## cubic Gd$_3$In [Pm-3m, No. 221]
r2SCAN results
unit cell volume: 117.0 Å³
number of atoms in the cell: 4